Computed values

## tetragonal La2Au4Zn3In in P-4m2, tetragonal
r2SCAN results
dNN(Au–Zn): 2.51 Å
dNN(Au–In): 2.72 Å
dNN(La–Au): 3.41 Å